{"compound": "β-SnS", "space_group": "Cmcm", "system": "holes", "method": "r2SCAN + spin-orbit coupling", "remark": "The undoped crystal's own electrons and holes change the coefficient by 10 μV/K or more up to 10¹⁸ per cm³ at 600 K and up to 10¹⁹ at 900 K, and the second set's often at heavier doping and lower temperature too. Those values hang on the gap, and on giving electrons and holes the same relaxation time. r2SCAN usually makes a gap too narrow. HSE06 gives these bands a gap of 0.55 eV", "S (900 K, doping 1e+18 cm⁻³) [μV/K]": 97, "S (900 K, doping 1e+19 cm⁻³) [μV/K]": 254, "S (900 K, doping 1e+20 cm⁻³) [μV/K]": 170, "S (900 K, doping 1e+21 cm⁻³) [μV/K]": 67}
{"compound": "AlBCu2Se4", "space_group": "I-4", "system": "vanadium at the Cu position, Wyckoff position 2a (0, 0, 0)", "method": "r2SCAN with HSE06 band edges", "zero-phonon line for hole capture in charge state 0 [eV]": 1.64, "lattice relaxation energy for hole capture by the 0 charge state [eV]": 0.18, "average phonon energy for hole capture in charge state 0 [meV]": 30, "lower-bound Huang-Rhys factor for capture of a hole by the defect with charge 0": 6.2, "classical hole capture barrier from the configuration coordinate diagram (initial charge 0) [eV]": 2.91, "luminescence band maximum for radiative capture of a hole by the defect with charge 0 [eV]": 1.46}
{"compound": "Ba2Au3Ge", "space_group": "Pmm2", "method": "r2SCAN meta-GGA", "absorptive part of the interband relative permittivity at 0.5 eV": 29, "absorptive part of the interband relative permittivity at 0.75 eV": 19, "absorptive part of the interband relative permittivity at 1 eV": 23, "absorptive part of the interband relative permittivity at 1.25 eV": 20, "absorptive part of the interband relative permittivity at 1.5 eV": 18, "absorptive part of the interband relative permittivity at 2 eV": 13}
{"compound": "Au3Mg4", "space_group": "I4/mmm", "system": "(110) in-plane biaxial strain of +2.4%", "method": "HSE06 hybrid DFT", "electronic density of states near the Fermi level (within about 0.2 eV) [states/eV per atom]": 0.275, "energy difference ΔE with respect to the unstrained lattice [meV per atom]": 9.296, "mean biaxial stress (tension positive) [GPa]": 3.019}
{"compound": "rutile germania", "system": "complex formed by Ga at the Ge position and Si at the Ge position (GaGe–SiGe)", "method": "r2SCAN meta-GGA", "pairing energy ((Ga_Ge–Si_Ge)[-1] from Ga_Ge[-1] + Si_Ge[0], isolated defects minus complex) [eV]": 0.05}
{"compound": "CuFePt2(0 0 1) slab", "space_group": "P4/mmm", "system": "outermost layer FeCu, subsurface 2 Pt and, on the other side, outermost layer 2 Pt, subsurface FeCu", "method": "r2SCAN meta-GGA", "surface energy γ̄ (mean of top and bottom surfaces) [J m⁻²]": 2.38, "mean direction-averaged surface stress (tensile positive) [N/m]": 2.3}
{"compound": "AuBa6P3", "space_group": "P21/m", "method": "r2SCAN+rVV10", "energy above hull (E_hull) [meV per atom]": 71, "cohesion energy [eV per atom]": 3.81, "crystallographic density Dx [g/cm³]": 4.80, "ΔEf with SOC [eV per atom]": -1.034}
{"compound": "B2BaSe4", "space_group": "Cccm", "system": "La at the Ba position (LaBa), at the defect's most favorable μ limit", "method": "r2SCAN+rVV10 with HSE06 band edges", "remark": "further charges may be stable", "formation energy for EF in the middle of the band gap [eV]": 1.09}
{"compound": "C22H34CoN2O20Zn", "space_group": "P-1", "method": "r2SCAN+U+rVV10", "shear modulus [GPa]": 12.0, "E [GPa]": 31.7, "Poisson's ratio ν": 0.32, "crystallographic density Dx [g/cm³]": 1.84, "incompressibility K [GPa]": 21.2, "universal elastic anisotropy (AU)": 4.2}
{"compound": "Ni5VZn4", "space_group": "P4/mmm", "method": "r2SCAN meta-GGA", "unscreened Drude plasma frequency ħω_p [eV]": 4.96, "minimum unscreened ħω_p over polarizations [eV]": 4.80, "lowest plasmon frequency [eV]": 13.69, "−ε1/ε2 at 633 nm": 0.38, "fraction of incident sunlight absorbed by an opaque specimen [%]": 36, "luminous transmittance of a 10 nm thick film [%]": 27}
{"compound": "F12Li3RbZn4", "space_group": "Im-3", "method": "r2SCAN meta-GGA", "Rb 4p orbital occupancy per atom": 6.0, "Rb 4p-band center vs. VBM (occupied states) [eV]": -7.51, "Zn 3d orbital occupancy per atom": 10, "Zn 3d-band center vs. VBM (occupied states) [eV]": -3.09, "F 2p orbital occupancy per atom": 5.8, "F 2p-band center vs. VBM (occupied states) [eV]": -2.59}
{"compound": "As4GeSe8", "space_group": "F-43m", "method": "r2SCAN+rVV10 shifted to the HSE06 gap", "direct absorption coefficient at 589 nm [per μm]": 29, "ideal solar conversion efficiency of a 0.5 micron thick PV cell without phonon-assisted absorption [%]": 15.7}
{"compound": "Ge3Rh5", "space_group": "Cmmm", "system": "cell parameters taken from Rh5Sn3", "method": "PET-OMat-S (machine-learned potential)", "lowest zone-centre optic mode frequency (negative when imaginary) [cm-1]": -92.60}
{"compound": "CeHg2Sr", "space_group": "P4/mmm", "method": "r2SCAN meta-GGA", "electronic density of states near the Fermi level (within about 0.4 eV) [states/eV per atom]": 1.232, "spin polarization near the Fermi level [%]": 49.50, "maximum spin magnetic moment on a single atom [μ_B]": 1.156}
{"compound": "Al4Cu3NiY2", "space_group": "P-4m2", "method": "r2SCAN meta-GGA", "bulk modulus K [GPa]": 104}
{"compound": "Ac2LiO6Rh", "space_group": "C2/m", "method": "HSE06 hybrid DFT", "calculated energy band gap [eV]": 1.17}
{"compound": "ClFOPb2", "space_group": "Cmme", "method": "r2SCAN shifted to the HSE06 gap", "threshold energy for direct absorption of 1 per micrometer [eV]": 3.70, "calculated absorption onset energy minus bandgap [eV]": 0.14, "threshold energy for direct absorption of 10 per micrometer [eV]": 4.68, "direct absorption coefficient at 589 nm [per μm]": 0.00, "ideal solar conversion efficiency of a 0.5 micron thick PV cell without phonon-assisted absorption [%]": 0.5}
{"compound": "RbS2Sc", "space_group": "R-3m", "method": "r2SCAN meta-GGA", "effective LO phonon energy ħω_LO [meV]": 40}
{"compound": "Na4PbO4 (sodium orthoplumbate)", "space_group": "P-1", "system": "native O interstitial (O_i)", "method": "r2SCAN with HSE06 band edges", "zero-phonon line for electron capture in charge state +1 [eV]": 1.48, "structural relaxation energy after a defect of charge +1 captures an electron [eV]": 1.42}
{"compound": "Bi2FeSc6", "space_group": "P-62m", "method": "r2SCAN meta-GGA", "absorptive part of the interband relative permittivity at 0.5 eV": 40, "absorptive part of the interband relative permittivity at 0.75 eV": 33, "absorptive part of the interband relative permittivity at 1 eV": 29, "absorptive part of the interband relative permittivity at 1.25 eV": 22, "absorptive part of the interband relative permittivity at 1.5 eV": 20, "absorptive part of the interband relative permittivity at 2 eV": 15}
{"compound": "InCr5S8", "space_group": "C2/m", "method": "PBEsol+DMFT", "calculated energy band gap [eV]": 0.78}
{"compound": "CoH6K2Li", "space_group": "P-3m1", "system": "temperature: 300 K", "method": "r2SCAN meta-GGA", "lattice contribution to the thermal conductivity along a within one grain of size 100 nm [W/m·K]": 4.1, "b-axis lattice thermal conductivity of a single 100 nm grain [W/m·K]": 4.1, "lattice contribution to the thermal conductivity along c within one grain of size 100 nm [W/m·K]": 8.6}
{"compound": "AlCrFeHf", "space_group": "F-43m", "method": "GGA-PBEsol", "formation energy [eV per atom]": -0.21}
{"compound": "Ag2RhSr2", "space_group": "C2/m", "method": "r2SCAN meta-GGA", "real part of the dielectric function at 633 nm": -1.1, "imaginary permittivity ε″ at 633 nm": 13}
{"compound": "Pt2Y4Zn", "space_group": "R-3m", "method": "r2SCAN meta-GGA", "energy width ΔE of the hyperbolic window [eV]": 0.00, "average imaginary part of the interband relative permittivity (800–2500 nm)": 40}
{"compound": "KBePO4 (potassium beryllium phosphate)", "space_group": "Pna21", "system": "native K interstitial (K_i), at the defect's most favorable μ limit", "method": "r2SCAN with HSE06 band edges", "remark": "further charges may be stable", "defect formation energy of the +1 charge state for EF at the valence band edge [eV]": -2.22}
{"compound": "Au3GdO6", "space_group": "P-3", "method": "PBE0", "formation energy [eV per atom]": -0.95}
{"compound": "ZnGa5O8", "space_group": "F-43m", "method": "r2SCAN meta-GGA", "reflection dip wavelength λ_dip [nm]": 560, "dip reflectivity R_dip [%]": 1}
{"compound": "AsBa2F2PRu2", "space_group": "Imma", "system": "strained +3% in shear between [100] and [001]", "method": "vdW-DF3-opt2", "calculated energy band gap [eV]": 0.00}
{"compound": "B2CrNb", "space_group": "Amm2", "method": "r2SCAN meta-GGA", "abs(CQ) for Cr [MHz]": 6.91, "highest-frequency Cr NQR line [MHz]": 3.55}
{"compound": "Y2Zn3", "space_group": "Cmmm", "method": "r2SCAN meta-GGA", "shear modulus [GPa]": 31, "E [GPa]": 80}
{"compound": "AsIrTe4", "space_group": "P2/m", "method": "r2SCAN+rVV10", "Bader partial charge averaged over Ir sites [e]": -0.38, "Bader partial charge averaged over As sites [e]": 0.07, "Bader partial charge averaged over Te sites [e]": 0.08}